Computed values

| Compound | Space group | Case | Functional | Site-averaged isomer shift δIS (rel. to Ir metal) [mm/s] |
|---|---|---|---|---|
| Ir3La2Ca3O14 | C2/m, #12 | 193Ir Mössbauer spectrum | r²SCAN | 0.11 |
| Ir6ScY5 | Cmmm, #65 | 193Ir Mössbauer spectrum | r²SCAN | 1.29 |
| ZnIr3Sr2Si4 | P-4m2, #115 | 193Ir Mössbauer spectrum | r²SCAN | 1.00 |